DFT results

Al2CO (space group Pna2_1)
functional: diffusion Monte Carlo on cohesion (with LDA's fixed nodes)
DMC cohesive energy: 5.84 eV atom⁻¹

Cs2SiAs2 (space group Ibam)
functional: diffusion Monte Carlo on cohesion (with LDA's fixed nodes)
DMC cohesive energy: 2.98 eV atom⁻¹

Zr2Se3S3 (space group Pm)
functional: diffusion Monte Carlo on cohesion (with LDA's fixed nodes)
DMC cohesive energy: 4.888 eV atom⁻¹